band alignment in G0W0 (on r2SCAN's bands) run on Bi2SF4 (P-3m1), (0001) surface (remark: about 1.8 eV less on a face of like energy) finished: surface G0W0 ionization potential = 9.78 eV, depth of the G0W0 conduction band minimum below the vacuum level at the most stable surface = 6.42 eV
band alignment in G0W0 (on r2SCAN's bands) run on W2O3(BO3)2 (No. 155), (0001) facet finished: surface G0W0 ionization potential = 8.89 eV, depth of the G0W0 conduction band minimum below the vacuum level at the most stable surface = 5.38 eV